First-principles data

| Crystal | Space group | Theory | Result |
|---|---|---|---|
| ScAgCa<sub>2</sub>Se<sub>4</sub> | P2/m, monoclinic | r²SCAN shifted to the HSE06 gap | RI (long-wavelength limit) 2.57; optical permittivity ε<sub>opt</sub> 6.62; refractive index n (λ = 589 nm) 2.85; long-wavelength refractive-index anisotropy 0.122; birefringence Δn at 589 nm 0.254; threshold energy for direct absorption of 1 per micrometer 2.41 eV |
| PaTl<sub>4</sub>S<sub>4</sub> | C2/m, monoclinic | r²SCAN+rVV10 shifted to the HSE06 gap | RI (long-wavelength limit) 2.72; optical permittivity ε<sub>opt</sub> 7.41; refractive index n (λ = 589 nm) 2.78; long-wavelength refractive-index anisotropy 0.009; birefringence Δn at 589 nm 0.111; threshold energy for direct absorption of 1 per micrometer 1.60 eV |
| ScTl<sub>3</sub>Sb<sub>2</sub>S<sub>6</sub> | C2/m, monoclinic | r²SCAN+rVV10 shifted to the HSE06 gap | RI (long-wavelength limit) 3.51; optical permittivity ε<sub>opt</sub> 12.3; refractive index n (λ = 589 nm) 4.59; long-wavelength refractive-index anisotropy 0.048; birefringence Δn at 589 nm 0.138; threshold energy for direct absorption of 1 per micrometer 1.60 eV |
| PbNa<sub>4</sub>Si<sub>2</sub>S<sub>6</sub> | C2, monoclinic | r²SCAN shifted to the HSE06 gap | RI (long-wavelength limit) 2.25; optical permittivity ε<sub>opt</sub> 5.07; refractive index n (λ = 589 nm) 2.37; long-wavelength refractive-index anisotropy 0.094; birefringence Δn at 589 nm 0.110; Abbe number 14 |
| Ca2LaPaSe6 | R3 | r²SCAN+rVV10 shifted to the HSE06 gap | RI (long-wavelength limit) 2.42; optical permittivity ε<sub>opt</sub> 5.87; refractive index n (λ = 589 nm) 2.62; long-wavelength refractive-index anisotropy 0.009; birefringence Δn at 589 nm 0.019; Abbe number 8.0 |
| RuK<sub>2</sub>Br<sub>6</sub> | C2/m, monoclinic | r²SCAN+rVV10 shifted to the HSE06 gap | RI (long-wavelength limit) 2.17; optical permittivity ε<sub>opt</sub> 4.72; refractive index n (λ = 589 nm) 2.47; long-wavelength refractive-index anisotropy 0.132; birefringence Δn at 589 nm 0.344; threshold energy for direct absorption of 1 per micrometer 2.44 eV |
| NaNd(SO4)2 | P-1 | r²SCAN shifted to the HSE06 gap | RI (long-wavelength limit) 1.65; optical permittivity ε<sub>opt</sub> 2.72; refractive index n (λ = 589 nm) 1.66; long-wavelength refractive-index anisotropy 0.042; birefringence Δn at 589 nm 0.044; Abbe number 73 |
| GdC<sub>6</sub>N<sub>9</sub> | Cmcm, orthorhombic | r²SCAN shifted to the HSE06 gap | RI (long-wavelength limit) 1.81; optical permittivity ε<sub>opt</sub> 3.27; refractive index n (λ = 589 nm) 1.85; long-wavelength refractive-index anisotropy 0.601; birefringence Δn at 589 nm 0.650; Abbe number 30 |
| InTa6Cl18 | R-3 | r²SCAN shifted to the HSE06 gap | RI (long-wavelength limit) 2.35; optical permittivity ε<sub>opt</sub> 5.52; refractive index n (λ = 589 nm) 2.32; long-wavelength refractive-index anisotropy 0.002 |
| PmLiGeO<sub>4</sub> | Pbcn, orthorhombic | r²SCAN shifted to the HSE06 gap | RI (long-wavelength limit) 1.86; optical permittivity ε<sub>opt</sub> 3.47; refractive index n (λ = 589 nm) 1.89; long-wavelength refractive-index anisotropy 0.007; birefringence Δn at 589 nm 0.008; Abbe number 51 |
| BaCd3Br8 | R-3m | r²SCAN+rVV10 shifted to the HSE06 gap | RI (long-wavelength limit) 1.93; optical permittivity ε<sub>opt</sub> 3.72; refractive index n (λ = 589 nm) 1.98; long-wavelength refractive-index anisotropy 0.035; birefringence Δn at 589 nm 0.035; Abbe number 24 |
| Mo<sub>2</sub>WSe<sub>2</sub>S<sub>4</sub> | P-6m2, hexagonal | r²SCAN+rVV10 shifted to the HSE06 gap | RI (long-wavelength limit) 3.45; optical permittivity ε<sub>opt</sub> 11.9; refractive index n (λ = 589 nm) 4.21; long-wavelength refractive-index anisotropy 0.782; birefringence Δn at 589 nm 1.454; threshold energy for direct absorption of 1 per micrometer 1.89 eV |
| Na(CH<sub>4</sub>ON<sub>2</sub>)Cl·H<sub>2</sub>O | C2, monoclinic | r²SCAN+rVV10 shifted to the HSE06 gap | RI (long-wavelength limit) 1.54; optical permittivity ε<sub>opt</sub> 2.37; refractive index n (λ = 589 nm) 1.55; long-wavelength refractive-index anisotropy 0.090; birefringence Δn at 589 nm 0.092; Abbe number 54 |
| RbCuSb2Se4·H2O | Pnma | r²SCAN shifted to the HSE06 gap | RI (long-wavelength limit) 3.13; optical permittivity ε<sub>opt</sub> 9.82; refractive index n (λ = 589 nm) 3.86; long-wavelength refractive-index anisotropy 0.562; birefringence Δn at 589 nm 1.209; threshold energy for direct absorption of 1 per micrometer 1.42 eV |
| Ag<sub>2</sub>CeTl<sub>2</sub>Te<sub>4</sub> | C2/m, monoclinic | r²SCAN+rVV10 shifted to the HSE06 gap | RI (long-wavelength limit) 3.42; optical permittivity ε<sub>opt</sub> 11.7; refractive index n (λ = 589 nm) 3.60; long-wavelength refractive-index anisotropy 0.238; birefringence Δn at 589 nm 0.209; threshold energy for direct absorption of 1 per micrometer 1.19 eV |
| AuBa<sub>2</sub>N | R-3m, rhombohedral | r²SCAN+rVV10 shifted to the HSE06 gap | RI (long-wavelength limit) 3.24; optical permittivity ε<sub>opt</sub> 10.5; refractive index n (λ = 589 nm) 3.89; long-wavelength refractive-index anisotropy 0.023; birefringence Δn at 589 nm 0.597; threshold energy for direct absorption of 1 per micrometer 1.12 eV |
| Pa<sub>6</sub>BCl<sub>15</sub> | Im-3m, cubic | r²SCAN+rVV10 shifted to the HSE06 gap | RI (long-wavelength limit) 2.64; optical permittivity ε<sub>opt</sub> 6.98; refractive index n (λ = 589 nm) 2.13; threshold energy for direct absorption of 1 per micrometer 0.83 eV; calculated absorption onset energy minus bandgap 0.07 eV; threshold energy for direct absorption of 10 per micrometer 1.01 eV |
| Y3NbO7 | C2221 | r²SCAN shifted to the HSE06 gap | RI (long-wavelength limit) 2.03; optical permittivity ε<sub>opt</sub> 4.13; refractive index n (λ = 589 nm) 2.07; long-wavelength refractive-index anisotropy 0.064; birefringence Δn at 589 nm 0.071; Abbe number 34 |
| POF | P2<sub>1</sub>, monoclinic | r²SCAN+rVV10 shifted to the HSE06 gap | RI (long-wavelength limit) 1.66; optical permittivity ε<sub>opt</sub> 2.74; refractive index n (λ = 589 nm) 1.68; long-wavelength refractive-index anisotropy 0.133; birefringence Δn at 589 nm 0.152; Abbe number 34 |
| C<sub>3</sub>H<sub>16</sub>Cd<sub>2</sub>N<sub>2</sub>O<sub>14</sub>S<sub>3</sub> | P-1, triclinic | r²SCAN+rVV10 shifted to the HSE06 gap | RI (long-wavelength limit) 1.61; optical permittivity ε<sub>opt</sub> 2.59; refractive index n (λ = 589 nm) 1.62; long-wavelength refractive-index anisotropy 0.013; birefringence Δn at 589 nm 0.013; Abbe number 77 |
| CrMgSi<sub>2</sub>O<sub>6</sub> | C2/c, monoclinic | r²SCAN+U shifted to the HSE06 gap | RI (long-wavelength limit) 1.67; optical permittivity ε<sub>opt</sub> 2.79; refractive index n (λ = 589 nm) 1.69; long-wavelength refractive-index anisotropy 0.048; birefringence Δn at 589 nm 0.051; Abbe number 64 |
| NaK<sub>5</sub>O<sub>3</sub> | C2/m, monoclinic | r²SCAN shifted to the HSE06 gap | RI (long-wavelength limit) 1.71; optical permittivity ε<sub>opt</sub> 2.91; refractive index n (λ = 589 nm) 1.92; long-wavelength refractive-index anisotropy 0.069; birefringence Δn at 589 nm 0.175; threshold energy for direct absorption of 1 per micrometer 2.13 eV |
| CuCa<sub>2</sub>O<sub>2</sub>Br | R-3m, rhombohedral | r²SCAN shifted to the HSE06 gap | RI (long-wavelength limit) 1.90; optical permittivity ε<sub>opt</sub> 3.62; refractive index n (λ = 589 nm) 1.96; long-wavelength refractive-index anisotropy 0.068; birefringence Δn at 589 nm 0.091; Abbe number 21 |
| Bi<sub>2</sub>O<sub>9</sub>S<sub>2</sub> | P-1, triclinic | r²SCAN shifted to the HSE06 gap + SOC | RI (long-wavelength limit) 1.87; optical permittivity ε<sub>opt</sub> 3.49; refractive index n (λ = 589 nm) 1.91; long-wavelength refractive-index anisotropy 0.019; birefringence Δn at 589 nm 0.023; Abbe number 26 |